First-principles data

r2SCAN gives La3HfPd12 (space group P4/mmm) a resistivity × MFP, worst axis of 30.1 ×10⁻¹⁶ Ω m².
r2SCAN predicts that SnVSe2 (space group P-6m2) has a resistivity × MFP, worst axis of 44.5 ×10⁻¹⁶ Ω m².
r2SCAN predicts that La14Ru3Pt6 (space group P3m1) has a resistivity × MFP, worst axis of 40.9 ×10⁻¹⁶ Ω m².
r2SCAN gives Zn3AuIr2Zr3 (space group P-62m, No. 189) a resistivity × MFP, worst axis of 25.3 ×10⁻¹⁶ Ω m².
r2SCAN predicts that Bi3Ba4TlO12 (space group C2/m, No. 12) has a resistivity × MFP, worst axis of 150 ×10⁻¹⁶ Ω m².
r2SCAN predicts that BaHf3N4 (space group P63/mmc) has a resistivity × MFP, worst axis of 20.0 ×10⁻¹⁶ Ω m².
r2SCAN gives Ni3CaGe2 (space group P6/mmm, No. 191) a resistivity × MFP, worst axis of 14.1 ×10⁻¹⁶ Ω m².
r2SCAN gives InCuDy (space group P-62m, No. 189) a resistivity × MFP, worst axis of 40.2 ×10⁻¹⁶ Ω m².
r2SCAN+rVV10 predicts that SrSbF (space group P2_1/m, No. 11) has a resistivity × MFP, worst axis of 701 ×10⁻¹⁶ Ω m².
r2SCAN predicts that Cu11As3 (space group Amm2, No. 38) has a resistivity × MFP, worst axis of 38.0 ×10⁻¹⁶ Ω m².
r2SCAN gives In2Pd2Sr (space group I4/mmm, No. 139) a resistivity × MFP, worst axis of 87.7 ×10⁻¹⁶ Ω m².
r2SCAN gives In2Pt4Ba3 (space group C2/m, No. 12) a resistivity × MFP, worst axis of 49.9 ×10⁻¹⁶ Ω m².
r2SCAN gives SnInCo3S2 (space group R-3m, No. 166) a resistivity × MFP, worst axis of 169 ×10⁻¹⁶ Ω m².
r2SCAN gives Ru2FrO8 (space group R-3m, No. 166) a resistivity × MFP, worst axis of 82.8 ×10⁻¹⁶ Ω m² and a spin polarisation of the current of 100 %.
r2SCAN+rVV10 gives ordered La4Sb2.5As0.5 (space group I-4, No. 82) a resistivity × MFP, worst axis of 33.9 ×10⁻¹⁶ Ω m².
r2SCAN predicts that IrAl3 (space group P42/mnm) has a resistivity × MFP, worst axis of 277 ×10⁻¹⁶ Ω m².
r2SCAN predicts that AuZr4Ge (space group P4/mcc, No. 124) has a resistivity × MFP, worst axis of 23.2 ×10⁻¹⁶ Ω m².
r2SCAN predicts that Ag6Zn5Al (space group Cmmm) has a resistivity × MFP, worst axis of 10.6 ×10⁻¹⁶ Ω m².
r2SCAN gives Co2ZrSiC (space group Cmcm, No. 63) a resistivity × MFP, worst axis of 74.0 ×10⁻¹⁶ Ω m².
r2SCAN gives Bi3Pd12Sb (space group P4/mmm, No. 123) a resistivity × MFP, worst axis of 14.0 ×10⁻¹⁶ Ω m².
r2SCAN gives ordered In0.3Ga0.7 (space group C2/m, No. 12) a resistivity × MFP, worst axis of 12.7 ×10⁻¹⁶ Ω m².
r2SCAN predicts that Sn4Rh (space group Ccce, No. 68) has a resistivity × MFP, worst axis of 21.8 ×10⁻¹⁶ Ω m².
r2SCAN gives ZnAuRh (space group P6_3/mmc, No. 194) a resistivity × MFP, worst axis of 29.2 ×10⁻¹⁶ Ω m².
r2SCAN predicts that Sn2Ni9S2 (space group I-4m2, No. 119) has a resistivity × MFP, worst axis of 43.9 ×10⁻¹⁶ Ω m².
r2SCAN predicts that AlAuHf2 (space group Amm2, No. 38) has a resistivity × MFP, worst axis of 23.8 ×10⁻¹⁶ Ω m².
r2SCAN predicts that AlTa4P (space group P4/mcc, No. 124) has a resistivity × MFP, worst axis of 29.1 ×10⁻¹⁶ Ω m².
r2SCAN predicts that Nb4C2BiAs (space group P-6m2, No. 187) has a resistivity × MFP, worst axis of 15.8 ×10⁻¹⁶ Ω m².
r2SCAN gives Y3AgIn (space group Cmcm) a resistivity × MFP, worst axis of 166 ×10⁻¹⁶ Ω m².
r2SCAN gives Hf2PdAg3 (space group P4mm) a resistivity × MFP, worst axis of 85.6 ×10⁻¹⁶ Ω m².
r2SCAN predicts that SnAg2Ba2 (space group C2/c, No. 15) has a resistivity × MFP, worst axis of 337 ×10⁻¹⁶ Ω m².
r2SCAN predicts that Au5PdY6 (space group Cmmm, No. 65) has a resistivity × MFP, worst axis of 14.6 ×10⁻¹⁶ Ω m².
r2SCAN gives SnNdLi (space group P6_3mc, No. 186) a resistivity × MFP, worst axis of 87.7 ×10⁻¹⁶ Ω m².